DFT results

r2SCAN+U gives Fr1 Mn1 O12 P4 in P2$_1$, #4 a nearest-neighbour bond length d(P–O) of 1.46 Å, a nearest-neighbour bond length d(Mn–O) of 1.92 Å and a nearest-neighbour bond length d(Fr–O) of 3.01 Å. r2SCAN meta-GGA gives Ba1 Fe1 Ge3 in I4mm, #107 a nearest-neighbour bond length d(Fe–Ge) of 2.51 Å and a nearest-neighbour bond length d(Ba–Ge) of 3.37 Å.